At the r2SCAN+rVV10 level, monoclinic Bi2 O1 Y2 (C2/m, #12) shows an EFG tensor eigenvalue Vzz for O of 0.81 ×10²¹ V/m², an asymmetry parameter of the electric field gradient at O of 0.23, a size of the O NMR quadrupolar coupling CQ of 0.503 MHz and a highest zero-field quadrupole resonance frequency of the O nuclei of 0.149 MHz.
According to r²SCAN, tetragonal La2 Pt4 Si3 Sn1 (P-4m2, #115) has a Sn 5s electron count per atom (filled states) of 1.3, a Sn 5s-band center vs. EF (occupied states) of -8.30 eV, a Sn 5p electron count per atom (filled states) of 2.6, a Sn 5p-band center vs. EF (occupied states) of -3.92 eV, a Si 3p electron count per atom (filled states) of 2.8 and a Si 3p-band center vs. EF (occupied states) of -3.90 eV.
At the r2SCAN+U level, triclinic Fe4 Mn3 O24 V6 (P-1, #2) shows an electron effective mass me* at 10° to [111] of 6.3 m_0 and a me* at 14° from b of 12 m_0.
According to r2SCAN+rVV10 with HSE06 band edges, BaMg2As2 (0001) on InSiTe3 (0001) has a valence band offset ΔEv (positive if lower in the substrate) of 0.56 eV and a conduction band offset ΔEc (positive if lower in the substrate) of 1.26 eV.